Computed values

(HfO2)0.54(La2O3)0.226(Al2O3)0.182(Ta2O5)0.051 glass | r²SCAN+rVV10 (remark: a learned potential made the glass) | harmonic heat capacity (500 K) 0.391 J/(g K) | harmonic heat capacity (600 K) 0.404 J/(g K)
C8H2F4O4 (C2/m), at 4.5 GPa | rVV10 (remark: doubtful) | mean electron effective mass 2.99 m_e
BaTiH4 (R-3m) | PET-OMat-S (machine-learned potential) | formation energy -0.22 eV/atom
CuAuSn8 (C222) | DFT (LDA) | formation energy -0.07 eV/atom
V5Tl (Cmmm) | DFT-r2SCAN | density of states within about 0.2 eV of the Fermi level 0.702 states/eV per atom | shear modulus (Hill average) 78.86 GPa | Young's modulus (Hill average) 204.8 GPa | Poisson's ratio (Hill average) 0.299 | longitudinal speed of sound in a polycrystal 5.628 km/s | transverse speed of sound in a polycrystal 3.016 km/s
MgHfCuIn (P4mm) | DFT-r2SCAN | states at Fermi level with spin-orbit coupling 0.58 per eV per atom
MgZn5CdO7 (Cm) | DFT-PBEsol | lowest optical phonon at the zone centre (negative if imaginary) 48.20 cm⁻¹
V(110)/hexagonal MoS2(0001) interface, coincidence cell 2 | r²SCAN+rVV10 | shortest distance across 2.27 Å | interface dipole -0.124 eV
C6H10N2O4 (Ibam), at 1.5 GPa | HSE06+D3(BJ) (remark: without LO-TO splitting) | highest zone-center phonon frequency 3286 cm-1
Sc6Ni16Ga7 (Fm-3m) | DFT-r2SCAN | nearest neighbours (Ni–Ga) 2.37 Å | nearest neighbours (Sc–Ni) 2.74 Å
La2CoGe (P21/m) | DFT-r2SCAN | resistivity times mean free path along worst axis 62.3 ×10⁻¹⁶ Ω m²
TaS (P63/mmc) | DFT (LDA) | volume 14.8 Å³/atom
a-SiO2/largely crystalline HfO2 with a layer of (Sc,Zr)Ox, Sc:Zr = 75:25 | r²SCAN with HSE06's opening (remark: a learned potential made the glass) | calculated slab gap 5.068 eV
Sr2AlNbO6 (Fm-3m) | DFT-r2SCAN | field gradient Vzz (Sr) 0.00 ×10²¹ V/m² | field gradient Vzz (Al) 0.00 ×10²¹ V/m² | field gradient Vzz (Nb) 0.00 ×10²¹ V/m² | field gradient Vzz (O) 1.79 ×10²¹ V/m² | field gradient's asymmetry (O) 0.00 | quadrupole coupling size (O) 1.11 MHz
Zr2AsSe6 (C2/m) | r²SCAN+rVV10 | layer thickness between outermost nuclei 3.26 Å | layer spacing in the crystal 6.22 Å | shortest contact between layers 3.62 Å
YCrB4 (Pbam) | DFT-r2SCAN | states at the Fermi level 0.039 per eV per atom
brookite TiO2, vanadium-on-Ti substitution | r²SCAN, against HSE06's band edges | defect's donor level, below the conduction-band bottom 1.48 eV | defect's acceptor level, above the valence-band top 2.96 eV | defect's deepest level, from the nearer band edge 1.48 eV
Ba6PdAu2 (P21/c) | DFT-r2SCAN | states at the Fermi level 0.83 per eV per atom
zinc-blende GaAs, complex formed by antisite Ga on the As sublattice and antisite Ga on the As sublattice | DFT-HSE06 | transition level above valence band (+2/+1) 0.06 eV | transition level below conduction band (+2/+1) 1.29 eV | transition level above valence band (+1/0) 0.21 eV | transition level below conduction band (+1/0) 1.14 eV | transition level above valence band (0/-1) 0.35 eV | transition level below conduction band (0/-1) 1.00 eV
Cs2RbP2 (C2/c) | r²SCAN+rVV10 | formation energy -0.46 eV/atom
Tl3Pb2CrSe6 (C2/m) | r²SCAN+rVV10 | net magnetic moment 0.16 μB/atom
Rb3Na2AuSb2 (R-3m), (11-20) surface, 11.5 Å film | DFT-HSE06 | surface electron affinity 2.01 eV
YAgBi2 (P4/nmm) | r²SCAN+rVV10 | field gradient Vzz (Y) 0.75 ×10²¹ V/m² | field gradient's asymmetry (Y) 0.00 | field gradient Vzz (Ag) 0.18 ×10²¹ V/m² | field gradient's asymmetry (Ag) 0.00
Tl2CuAsO4 (P21) | DFT-r2SCAN | elastic constant (C44) 13.7 GPa | elastic constant (C55) 9.5 GPa | elastic constant (C66) 14.0 GPa | elastic constant (C15) 5.8 GPa | elastic constant (C25) -0.5 GPa | elastic constant (C35) 4.8 GPa